| Formula | Symmetry | Functional | Magnetic moment [μ_B/atom] |
|---|---|---|---|
| monoclinic VZrS4 | P2/m, monoclinic | vdW-DF-C09 | 0.16 |